r2SCAN run on SbSn3Ta12 (Pmmm) finished: energy above the hull (EAH) = 0.0 meV/atom, cohesive energy per atom = 6.84 eV/atom, electronic DOS g(E_F) = 1.00 per eV per atom, unenhanced Sommerfeld coefficient γ = 37.9 mJ/(mol K²), density ρ = 14.88 g/cm³, ΔH_f (incl. SOC) = -0.115 eV/atom
r²SCAN+rVV10 run on AsS3Y (Ama2) finished: vibrational contribution to the entropy at 50 K = 22.5 J/(mol K), vibrational contribution to the entropy at 100 K = 58.5 J/(mol K), vibrational contribution to the entropy at 200 K = 119.5 J/(mol K), vibrational contribution to the entropy at 298 K = 163.0 J/(mol K), vibrational contribution to the entropy at 600 K = 246.0 J/(mol K), vibrational contribution to the entropy at 1000 K = 309.0 J/(mol K)
PBEsol run on CaCuN (P4_2/mmc) finished: lowest Γ-point phonon frequency excluding acoustic modes (imaginary reported as negative) = 76.51 cm⁻¹, direction-averaged CLTE at room temperature = 7.919 ppm/K, in-plane (⊥ c) coefficient of linear thermal expansion at room temperature = 1.456 ppm/K, linear thermal expansion coefficient parallel to the c axis at room temperature = 20.84 ppm/K, Grüneisen coefficient at a temperature of 300 K = 0.984, C_p at room temperature = 63.93 J/(mol K)
r2SCAN run on Mg6SrZn3 (P2_1/m) finished: energy above the hull (EAH) = 32 meV/atom, cohesive energy per atom = 1.74 eV/atom, electronic DOS g(E_F) = 0.39 per eV per atom, unenhanced Sommerfeld coefficient γ = 9.2 mJ/(mol K²), density ρ = 3.21 g/cm³